Calculated properties

CrMoSe₂S₂ in #187
functional: r2SCAN+rVV10
convex hull distance ΔE_hull: 89 meV atom⁻¹
cohesive energy per atom: 4.31 eV atom⁻¹
density: 5.39 g/cm3